crystal & space group & functional & sliding barrier ΔE_slide [meV/Å^2] & sliding energy barrier (higher value if there are two interlayer gaps) [meV/Å^2] \\
\hline
GeSb2Se4 & #160 & r2SCAN+rVV10 & 2.93 & 2.93 \\
Ta2PtS6 & #9 & r2SCAN+rVV10 & 0.68 & 0.68 \\
VS2 & #194 & r2SCAN+rVV10 & 2.13 & 2.13 \\
2H-WS2 & P63/mmc & r2SCAN+rVV10 & 2.65 & 2.65 \\
Al2SbSe & R3m & r2SCAN+D4 & 1.46 & 1.46 \\
Ca4S3 & R-3m & vdW-DF3-opt2 & 5.11 & 5.11 \\
BaCu & #166 & rev-vdW-DF2 & 1.12 & 1.12 \\
Co2NbTe2 & #62 & r2SCAN+rVV10 & 1.71 & 1.71 \\